{"formula": "Na4BrCl3", "sg": "Pm-3m", "xc": "PBEsol+D3(BJ)", "unit cell volume [Å³]": 175.3, "number of formula units Z": 1}
{"formula": "Mg5Cd2Te7", "sg": "R3m", "xc": "LDA", "unit cell volume (hexagonal axes, Z = 3) [Å³]": 1395}
{"formula": "TaNaOCl4", "sg": "C2", "xc": "HSE06+D3(BJ)", "unit cell volume (14 atoms) [Å³]": 306.6}
{"formula": "PtCa2Ba", "sg": "Cmcm", "xc": "r²SCAN", "unit cell volume (Z = 4) [Å³]": 565.8}
{"formula": "rhombohedral yttrium oxide chloride", "xc": "r2SCAN+rVV10", "unit cell volume (hexagonal axes, Z = 6) [Å³]": 345.1}
{"formula": "SrIn2Al2", "sg": "Imm2", "xc": "LDA", "unit cell volume [Å³]": 239.3, "number of formula units Z": 2}
{"formula": "NbWSi4", "sg": "P4/mmm", "xc": "optB86b-vdW", "unit cell volume (6 atoms) [Å³]": 84.87}
{"formula": "rubidium nickel trifluoride (RbNiF3)", "sg": "Pm-3m", "xc": "PBEsol", "unit cell volume [Å³]": 65.72, "number of atoms in the cell": 5, "volume per atom [Å³]": 13.14}
{"formula": "ZnCd3S4", "sg": "P-43m", "xc": "PET-MAD-S 1.6 (machine-learned potential)", "unit cell volume [Å³]": 190.1, "number of formula units Z": 1}
{"formula": "BAlPSb", "sg": "P-4m2", "xc": "PET-OMAD-S (machine-learned potential)", "unit cell volume (Z = 2) [Å³]": 151.1, "volume per atom [Å³]": 18.89}
{"formula": "PbTiO3", "sg": "R-3c", "xc": "HSE06", "unit cell volume (hexagonal axes) [Å³]": 362.4, "number of atoms in the cell": 30}
{"formula": "GaScO3", "sg": "R3c", "xc": "LDA", "unit cell volume (hexagonal axes, Z = 6) [Å³]": 310.8}